Q: What does r2SCAN with independent particles and HSE06's gap, at 589 nm give for BaAg2GeS4 (I-42m)?
A: The birefringence at 589 nm, if that lies below the direct gap is 0.205 and the refractive index at 589 nm, if that lies below the direct gap is 2.54.

Q: What does r2SCAN+U with independent particles and r2SCAN+U's gap, at 589 nm give for spinel Cu₂GeO₄ (No. 141)?
A: The birefringence at 589 nm, if that lies below the direct gap is 0.488 and the refractive index at 589 nm, if that lies below the direct gap is 2.40.

Task: estimate the r2SCAN with independent particles and HSE06's gap, at 589 nm result for W₂AgYO₈ (No. 12).
Answer: birefringence at 589 nm, if that lies below the direct gap 0.051 and refractive index at 589 nm, if that lies below the direct gap 2.17